Computed values

* GeHfO4 (F-43m): PBE unit cell volume (24 atoms) 624.1 Å³, volume per atom 26.00 Å³
* CdO (P63mc): PBEsol volume of the conventional unit cell 322.4 Å³, number of atoms in the cell 20
* WTa2Pt (P4/mmm): EAM (force field) (remark: doubtful: it relaxed to a cell whose proportions differ from the given one's by over 8%) unit-cell volume 68.62 Å³, number of formula units Z 1
* rhombohedral Zn2SeTe (R3m): MACE-MPA-0 (machine-learned potential) volume of the unit cell (hexagonal axes, 12 atoms) 320.3 Å³
* monoclinic Ga2SiI8 (C2/m): r2SCAN+rVV10 cell volume V (22 atoms) 892.1 Å³
* monoclinic Rb4NaTa5O15 (Pm): r2SCANh volume of the unit cell 648.0 Å³, number of formula units Z 2
* orthorhombic strontium orthosilicate (Sr2SiO4) (Pnma): r2SCAN cell volume (Z = 4) 448.8 Å³, volume per atom 16.03 Å³
* monoclinic La3CuO6 (P2/m): r2SCAN+U unit cell volume (10 atoms) 148.7 Å³, volume per atom 14.87 Å³
* cubic InTh4S3 (Pm-3m): r2SCAN unit-cell volume (Z = 1) 208.0 Å³
* trigonal cadmium selenide (CdSe) (P3221): vdW-DF-cx cell volume (6 atoms) 144.1 Å³
* cubic Pd3Ge (Pm-3m): r2SCAN unit-cell volume 59.12 Å³, number of atoms in the cell 4, volume per atom 14.78 Å³
* Y2Th (R-3m): r2SCAN cell volume V (hexagonal axes, Z = 3) 292.9 Å³
* tetragonal CaVNiAs2 (I-4m2): r2SCAN unit cell volume 183.9 Å³, number of formula units Z 2, volume per atom 18.39 Å³
* tetragonal TlCuSe2 (I-42d): r2SCAN+rVV10 unit-cell volume (16 atoms) 404.0 Å³
* Zr3Fe (P4/mmm): PET-OMat-S (machine-learned potential) cell volume V 77.95 Å³, number of formula units Z 1, volume per atom 19.49 Å³
* monoclinic ScTaGa2Si2 (C2): PET-OMAD-S (machine-learned potential) cell volume (12 atoms) 191.1 Å³
* orthorhombic LiCuFeO2 (Pnma): PBE+U unit cell volume (20 atoms) 218.8 Å³
* hexagonal InMo3Te3 (P63/m): r2SCAN volume of the unit cell (14 atoms) 367.2 Å³, volume per atom 26.23 Å³
* In5P3As2 (C2): HSE06 unit-cell volume (20 atoms) 534.2 Å³
* Pt2Cu3Ag3 (Fmmm): EAM (force field) unit cell volume (Z = 4) 458.5 Å³, volume per atom 14.33 Å³
* orthorhombic SnSiSe2F2 (Pmn21): rev-vdW-DF2 unit cell volume (12 atoms) 270.7 Å³
* tetragonal LaIrSn3 (I4mm): PBEsol unit-cell volume 246.8 Å³, number of atoms in the cell 10
* monoclinic Ni10SnSi (C2/m): PBEsol cell volume 265.5 Å³, number of formula units Z 2
* full-Heusler LiRhGa2: LDA cell volume (16 atoms) 210.1 Å³
* half-Heusler LuNiBi (F-43m): MACE-MPA-0 (machine-learned potential) cell volume V 262.6 Å³, number of atoms in the cell 12
* MnAlSi (Pnma): HSEsol conventional cell volume (Z = 4) 138.0 Å³
* tetragonal SrCuPF (P4/nmm): r2SCAN unit cell volume (Z = 2) 137.0 Å³
* tetragonal germanium arsenide: r2SCAN+rVV10 volume of the conventional unit cell 80.83 Å³, number of atoms in the cell 4
* tetragonal BaCu2As2 (P4/nmm): r2SCAN+SOC unit-cell volume 199.0 Å³, number of atoms in the cell 10
* tetragonal Sc2Rh4SnGe (P4/nmm): HISS volume of the conventional unit cell 245.4 Å³, number of formula units Z 2
* cubic Li6MgSn (Fm-3m): r2SCAN cell volume (32 atoms) 620.5 Å³
* hexagonal Zr3Rh3Zn2 (P63/mcm): r2SCAN unit cell volume 273.6 Å³, number of formula units Z 2, volume per atom 17.10 Å³